Crystal	Symmetry	Theory	Result
C14H12CdN6O2S2	P21/c, #14	r2SCAN+rVV10	4d orbital population per Cd atom (occupied states) 10; mean energy of the filled cadmium 4d states measured from the valence band edge -6.79 eV; 2p orbital population per C atom (occupied states) 2.5; mean energy of the filled carbon 2p states measured from the valence band edge -5.05 eV; 2p orbital population per O atom (occupied states) 4.7; mean energy of the filled oxygen 2p states measured from the valence band edge -3.22 eV
CoTi2B2	P4/mbm, #127	r2SCAN	3d orbital population per Ti atom (occupied states) 2.9; Ti 3d-band center vs. EF (occupied states) -2.35 eV; 3d orbital population per Co atom (occupied states) 7.7; Co 3d-band center vs. EF (occupied states) -2.47 eV; 2p orbital population per B atom (occupied states) 2.7; B 2p-band center vs. EF (occupied states) -3.36 eV
CuNa4KO2Te	P4/mmm, #123	r2SCAN	3p orbital population per K atom (occupied states) 6.0; mean energy of the filled potassium 3p states measured from the valence band edge -13.18 eV; 3d orbital population per Cu atom (occupied states) 9.5; mean energy of the filled copper 3d states measured from the valence band edge -1.67 eV; 2p orbital population per O atom (occupied states) 5.3; mean energy of the filled oxygen 2p states measured from the valence band edge -2.43 eV
Au6Al2Ge	C2/m	r2SCAN	4p orbital population per Ge atom (occupied states) 2.9; Ge 4p-band center vs. EF (occupied states) -4.15 eV
SnCr4GeC2	P-6m2, #187	r2SCAN	4s orbital population per Ge atom (occupied states) 1.5; Ge 4s-band center vs. EF (occupied states) -8.87 eV; 4p orbital population per Ge atom (occupied states) 2.8; Ge 4p-band center vs. EF (occupied states) -3.47 eV; 2p orbital population per C atom (occupied states) 3.4; C 2p-band center vs. EF (occupied states) -4.50 eV
NaDy(SO4)2·H2O	P3121, #152	r2SCAN	2p orbital population per O atom (occupied states) 4.9; mean energy of the filled oxygen 2p states measured from the valence band edge -2.77 eV
CrTaSi	Pnma, #62	r2SCAN	5d orbital population per Ta atom (occupied states) 4.1; Ta 5d-band center vs. EF (occupied states) -2.83 eV; 3d orbital population per Cr atom (occupied states) 5.1; Cr 3d-band center vs. EF (occupied states) -2.36 eV; 3p orbital population per Si atom (occupied states) 3.0; Si 3p-band center vs. EF (occupied states) -4.04 eV
Pt3NiCa2As4	P-4m2, #115	r2SCAN	4p orbital population per As atom (occupied states) 3.8; As 4p-band center vs. EF (occupied states) -4.34 eV